| Compound | Space group | Method | Remark | Result |
|---|---|---|---|---|
| In3Ga3Al4P6As4 | Cm | r²SCAN | - | volume of the unit cell 913.8 Å³; number of formula units Z 2 |
| ZrTa2Fe | P4/mmm | LDA | - | volume of the unit cell 65.59 Å³; number of formula units Z 1 |
| ordered Ta0.75Nb0.25Ir | I4/mmm | PBE | - | volume of the unit cell 257.6 Å³; number of atoms in the cell 16; volume per atom 16.10 Å³ |
| SrGeNb2O8 | C2/m | SevenNet-0 (machine-learned potential) | - | volume of the unit cell (Z = 2) 384.4 Å³ |
| LaRuSi3 | I4mm | r²SCAN | - | volume of the unit cell (10 atoms) 181.2 Å³ |
| Sr5Ba | P4/mmm | r²SCAN-L | - | volume of the unit cell (6 atoms) 335.0 Å³ |
| Sc4TeSe3Cl4 | Fmm2 | rev-vdW-DF2 | - | volume of the unit cell 1227 Å³; number of formula units Z 4 |
| D019 Ti3Ga | P6_3/mmc | SevenNet-l3i5 (machine-learned potential) | - | volume of the unit cell (Z = 2) 130.5 Å³ |
| Tl3AlTe3 | P-1 | r²SCAN | - | volume of the unit cell 494.3 Å³; number of atoms in the cell 14 |
| Sn6GePb5 | P3m1 | r²SCAN | - | volume of the unit cell (12 atoms) 441.8 Å³ |
| HgZn3Se3Te | R3m | Stillinger-Weber (force field) | - | volume of the unit cell (hexagonal axes) 608.9 Å³; number of formula units Z 3 |
| Sb2Po3 | R-3m | r²SCAN+D4 | - | volume of the unit cell (hexagonal axes, 15 atoms) 523.4 Å³; volume per atom 34.89 Å³ |
| LaGe2TaO8 | I-4m2 | PBEsol | - | volume of the unit cell (24 atoms) 302.7 Å³ |
| GaScIn2N4 | C2/m | PET-OMat-S+D3(BJ) (machine-learned potential) | - | volume of the unit cell 185.7 Å³; number of formula units Z 2 |
| Hf2Se3 | R-3 | PBEsol | - | volume of the unit cell (hexagonal axes, Z = 6) 661.8 Å³ |
| WCr5 | Cmmm | PBEsol | doubtful: it relaxed to a cell whose proportions differ from the given one's by over 8% | volume of the unit cell (12 atoms) 144.1 Å³ |
| Pt3Cd | Pm-3m | HSE06 | - | volume of the unit cell (4 atoms) 63.80 Å³ |
| LiMgPtSb | F-43m | r²SCAN | - | volume of the unit cell 272.1 Å³; number of formula units Z 4 |
| wakefieldite-(Nd) (neodymium orthovanadate) | - | r²SCAN+D3 | - | volume of the unit cell (Z = 4) 346.1 Å³ |
| PtBe12 | I4/mmm | PBE | - | volume of the unit cell 219.7 Å³; number of formula units Z 2 |
| Nb6InBi | Pm-3 | rev-vdW-DF2 | - | volume of the unit cell 152.8 Å³; number of formula units Z 1 |
| alpha-quartz silicon dioxide | P3_221 | PBEsol | - | volume of the unit cell 116.1 Å³; number of atoms in the cell 9 |
| wurtzite gallium(III) nitride | - | AM05 | - | volume of the unit cell 46.02 Å³; number of atoms in the cell 4 |
| PbCaTi2O6 | P4/mmm | r²SCAN | - | volume of the unit cell 118.1 Å³; number of formula units Z 1; volume per atom 11.81 Å³ |